Q: What does PBEsol give for Sr2Pd2Ag [Immm, #71] (applied [010]–[100] shear of +2.25%) (remark: without LO-TO splitting)?
A: The ω_max(Γ) is 171 cm^-1.

Task: estimate the r2SCAN result for Ba4ErRu3O12 [C2/m] (remark: 4f levels left out).
Answer: calculated energy gap 0.39 eV

Q: What does r²SCAN with HSE06 band edges give for Zr3Au on AlN(000-1) (remark: this method failed its lab check)?
A: The electron injection barrier is 1.13 eV and the hole injection barrier is 4.48 eV.

Q: What does BLYP give for MAX-phase V2GaN (remark: doubtful: it includes the strain energy of another functional's geometry)?
A: The ΔE_f is -0.74 eV per atom.

Q: What does r2SCAN give for CaAg [Pm-3m, #221]?
A: The lightness (L*) is 86, the a* coordinate in CIELAB color space is -3, the color parameter b* is 14 and the C* (CIELAB color) is 14.

Task: estimate the r2SCAN result for TiVW6 [P4/mmm, #123].
Answer: Ti-3d N(E_F) per eV per Ti atom 0.58, V-3d N(E_F) per eV per V atom 0.54 and W-5d N(E_F) per eV per W atom 0.35

Task: estimate the r2SCAN result for Dy3Ni13B2 [P6/mmm] (remark: metallic, and in good metals electrons carry most of the heat).
Answer: Pugh's ratio B/G 2.06, longitudinal speed of sound 5.49 km/s, shear sound velocity 2.98 km/s, average speed of sound 3.33 km/s, Debye temperature θ_D 427 K and lower limit of lattice thermal conductivity 1.2 W/m·K

Q: What does PBEsol give for InAl3NSb3 [R3m, #160]?
A: The mean atomic volume is 25.5 A^3/atom.

When V2O5 (Pmmn) is measured, the band gap is 2.2 eV.
Q: What does HSEsol give for shcherbinaite (V2O5)?
A: The calculated energy gap is 3.59 eV.

Task: estimate the r²SCAN+rVV10 result for MnPdNiAu [I-4m2] (remark: doubtful).
Answer: N(E) within ~0.4 eV of E_F 0.729 states/eV per atom and highest spin moment of any atom 4.157 μB

Q: What does r2SCAN give for 119Sn Mössbauer spectroscopy of NiRhSn4 [P4/mmm, #123]?
A: The chemical isomer shift of tin relative to SnO2 or CaSnO3 is 1.86 mm/s, the Mössbauer quadrupole splitting of tin is 0.25 mm/s, the principal EFG component V_zz at the Sn site is 2.61 ×10²¹ V/m² and the asymmetry parameter of the electric field gradient at Sn is 1.

Task: estimate the r2SCAN result for Ti6NbSb [Amm2, #38].
Answer: ρλ product along the least favorable axis 43.2 ×10⁻¹⁶ Ω m²

Q: What does r2SCAN give for SrNiCuGa [R3m, #160]?
A: The principal EFG component V_zz at the Ga site is 12.4 ×10²¹ V/m², the asymmetry parameter of the electric field gradient at Ga is 0.00, the Ga quadrupolar coupling constant C_Q (absolute value) is 51.2 MHz and the max. NQR freq. (Ga) is 25.6 MHz.

Q: What does r2SCAN give for Hf2Zr2RuRh3 [Amm2, #38] ((1+1) SL)?
A: The ΔE_f is -0.87 eV per atom.

Task: estimate the PBEsol result for a neutral In interstitial in In2Ga4N5As [P3] (36-atom cell, from the pure elements).
Answer: formation enthalpy 7.10 eV

Task: estimate the PET-OMat-S (machine-learned potential) result for CoInSn [F-43m, #216].
Answer: mean atomic volume 19.9 A^3/atom